DFT results

formula & symmetry & theory & result \\
\hline
Ag$_{2}$CdSnSe$_{2}$S$_{2}$ & P2$_{1}$, #4 & r2SCAN+rVV10 & shear modulus 12 GPa; elastic modulus 33 GPa \\
Ba$_{6}$RhAg & R-3, #148 & DFT-r2SCAN & shear modulus 5.8 GPa; elastic modulus 15.0 GPa; transverse contraction ratio 0.29; ρ 4.14 g/cc; bulk modulus (K) 12.1 GPa; Ranganathan–Ostoja-Starzewski anisotropy index 1.5 \\
La$_{8}$NiRh$_{5}$ & I-4, #82 & DFT-r2SCAN & shear modulus 16.1 GPa; elastic modulus 44.3 GPa; transverse contraction ratio 0.38; ρ 7.73 g/cc; bulk modulus (K) 59.1 GPa; Ranganathan–Ostoja-Starzewski anisotropy index 0.56 \\
Sc$_{2}$InS & R-3m, #166 & r2SCAN+rVV10 & shear modulus 48 GPa; elastic modulus 120 GPa \\
Sc4CO2N & I4/mmm & DFT-r2SCAN & shear modulus 152 GPa; elastic modulus 361 GPa; transverse contraction ratio 0.19; ρ 4.31 g/cc; bulk modulus (K) 194 GPa; Ranganathan–Ostoja-Starzewski anisotropy index 0.01 \\
SnNb$_{5}$Se$_{8}$ & C2/m, #12 & DFT-r2SCAN & shear modulus 33 GPa; elastic modulus 87 GPa \\
Gd$_{2}$Tl & P6$_{3}$/mmc, #194 & DFT-r2SCAN & shear modulus 26.6 GPa; elastic modulus 68.6 GPa; transverse contraction ratio 0.29; ρ 9.89 g/cc; bulk modulus (K) 53.5 GPa; Ranganathan–Ostoja-Starzewski anisotropy index 0.34 \\
C4H12N2O10P2V2 & P21/c & r2SCAN+U+rVV10 & shear modulus 21.7 GPa; elastic modulus 56.7 GPa; transverse contraction ratio 0.31; ρ 2.41 g/cc; bulk modulus (K) 43.8 GPa; Ranganathan–Ostoja-Starzewski anisotropy index 1.4 \\
PbZn4SiTeO10 & Pnma & DFT-r2SCAN & shear modulus 52.2 GPa; elastic modulus 136 GPa; transverse contraction ratio 0.30; ρ 6.17 g/cc; bulk modulus (K) 116 GPa; Ranganathan–Ostoja-Starzewski anisotropy index 0.06 \\
Sc$_{3}$PdAu$_{2}$In$_{3}$ & P-62m, #189 & DFT-r2SCAN & shear modulus 49.1 GPa; elastic modulus 127 GPa; transverse contraction ratio 0.30; ρ 9.09 g/cc; bulk modulus (K) 102 GPa; Ranganathan–Ostoja-Starzewski anisotropy index 0.86 \\
ScVFe4 & F-43m & DFT-r2SCAN & shear modulus 75.3 GPa; elastic modulus 189 GPa; transverse contraction ratio 0.25; ρ 6.41 g/cc; bulk modulus (K) 127 GPa; Ranganathan–Ostoja-Starzewski anisotropy index 0.22 \\
Nb$_{3}$Re$_{2}$Sn$_{2}$ & I4/mmm, #139 & DFT-r2SCAN & shear modulus 73.8 GPa; elastic modulus 191 GPa \\
C$_{5}$H$_{7}$N$_{3}$ & P2$_{1}$2$_{1}$2$_{1}$, #19 & r2SCAN+rVV10 & shear modulus 8.6 GPa; elastic modulus 22.2 GPa; transverse contraction ratio 0.29; ρ 1.47 g/cc; bulk modulus (K) 15.7 GPa; Ranganathan–Ostoja-Starzewski anisotropy index 2.9 \\
BaCa$_{2}$Au$_{4}$ & Immm, #71 & DFT-r2SCAN & shear modulus 20.0 GPa; elastic modulus 53.1 GPa; transverse contraction ratio 0.33; ρ 8.96 g/cc; bulk modulus (K) 50.7 GPa; Ranganathan–Ostoja-Starzewski anisotropy index 0.47 \\
La$_{4}$CoFeTi$_{2}$Ge$_{2}$N$_{6}$ & P-4m2, #115 & DFT-PBEsol & shear modulus 68 GPa; elastic modulus 173 GPa \\
Nb$_{2}$MnCo$_{3}$ & P6$_{3}$/mmc, #194 & DFT-r2SCAN & shear modulus 72 GPa \\